CaMnIn2Cl6 (space group R-3, #148) was studied in r2SCAN+U+rVV10, where its unit cell volume (hexagonal axes) equals 804.9 Å³, its number of formula units Z equals 3 and its volume per atom equals 26.83 Å³.
Ti4C3 (space group C2/m, #12) was studied in r²SCAN, where its volume of the conventional unit cell (14 atoms) equals 161.6 Å³ and its volume per atom equals 11.54 Å³.